Calculated properties

* Y-123 (yttrium barium copper oxide): r2SCAN+rVV10 conventional cell volume 169.8 Å³, number of formula units Z 1, volume per atom 13.06 Å³